DFT (r2SCAN) gives CsRbMgF4 [I4mm] a density-of-states mass of conduction electrons of 0.50 m0, a Nc at 300 K of 8.9e+18 per cm³, an energy distance from the lowest conduction band to the next of 0.91 eV, a mh of 2.9 m0, a hole density-of-states effective mass of 7.5 m0 and an effective density of states at the valence band edge at 300 K of 5.2e+20 per cm³.

DFT (r2SCAN) predicts that zinc titanium nitride [P3m1] has a density-of-states mass of conduction electrons of 4.8 m0, a Nc at 300 K of 2.7e+20 per cm³, an energy distance from the lowest conduction band to the next of 1.18 eV, a mh of 0.51 m0, a hole density-of-states effective mass of 1.0 m0 and an effective density of states at the valence band edge at 300 K of 2.7e+19 per cm³.

DFT (r2SCAN) predicts that K3O6ScY2 [C2/m] has a density-of-states mass of conduction electrons of 1.4 m0, a Nc at 300 K of 4.1e+19 per cm³, an energy distance from the lowest conduction band to the next of 0.67 eV, a mh of 2.3 m0, a hole density-of-states effective mass of 4.5 m0 and an effective density of states at the valence band edge at 300 K of 2.4e+20 per cm³.

r2SCAN+rVV10 predicts that C7H16ClNO4 [P2_1] has a density-of-states mass of conduction electrons of 2.7 m0, a Nc at 300 K of 1.1e+20 per cm³, an energy distance from the lowest conduction band to the next of 0.38 eV, a mh of 11 m0, a hole density-of-states effective mass of 15 m0 and an effective density of states at the valence band edge at 300 K of 1.4e+21 per cm³.